DFT results

MgV₂O₆(001) on top of ZnGeN₂(100) by r2SCAN+rVV10 with HSE06 band edges -> valence offset (film less substrate) -2.00 eV, conduction offset (film less substrate) -1.28 eV
CaGe₂Ir (space group Cmcm, no. 63) by r²SCAN (remark: metallic, and in good metals electrons carry most of the heat) -> bulk over shear modulus 2.02, longitudinal sound speed 3.92 km/s, transverse sound speed 2.14 km/s, mean sound speed 2.39 km/s, Debye temperature 266 K, minimum lattice thermal conductivity 0.64 W/(m K)
Cu5Zn2Ga (space group I4/mmm) by r²SCAN -> formation energy -0.1 eV/atom
O₆Si₂Zr (space group C2/c, no. 15) by r²SCAN -> formation energy -3.2 eV/atom
Sc5Cu2Bi (space group I4/mcm) by r²SCAN -> absorption of a small sphere in water (400 to 700 nm) 19 μm²/μm³, absorption of a small sphere in water (700 to 1350 nm) 7.2 μm²/μm³
Ca₇CuO₁₂Pt₂ (space group C2, no. 5) by r²SCAN -> energy above hull 15 meV/atom, cohesive energy 5.25 eV/atom, density 5.57 g/cm³, formation energy with spin-orbit coupling -2.354 eV/atom
AgCuLa₂Si₂ (space group P-6m2, no. 187) by r²SCAN -> states at the Fermi level per eV per atom of its element (La 5d) 0.51, states at the Fermi level per eV per atom of its element (La 4f) 0.026, states at the Fermi level per eV per atom of its element (Cu 3d) 0.053, states at the Fermi level per eV per atom of its element (Ag 4d) 0.041, states at the Fermi level per eV per atom of its element (Si 3p) 0.12
BaCdPdSc (space group R3m, no. 160) by HSE -> lowest optical phonon at the zone centre (negative if imaginary) 64.67 cm⁻¹
Mg₇Pd₄Sr₃ (space group C2/m, no. 12) by r²SCAN -> states at the Fermi level per eV per atom of its element (Sr 4d) 0.64, states at the Fermi level per eV per atom of its element (Pd 4d) 0.11
C₂Ge₂Si₃Sn (space group Fmm2, no. 42), V(Si)× (site 1 of 2), relative to the pure elements, supercell of 32 atoms by r²SCAN (remark: doubtful: the cells may differ in a second way, such as a distortion that only some of them made, so their differences needn't come from the stated change) -> formation energy -0.1 eV
CdTe–In₀.₉₃₇₅Al₀.₀₆₂₅Sb heterointerface, coherently strained to (110)-oriented InSb by HSE06 + spin-orbit coupling (remark: this method failed a lab check: barrier for electrons) -> electron barrier from the first layer into the second -0.419 eV
Cu₄ScTi(110) surface (space group P4/mmm, no. 123), terminated by Cu4ScTi over Cu4ScTi by r²SCAN -> work function 4.2 eV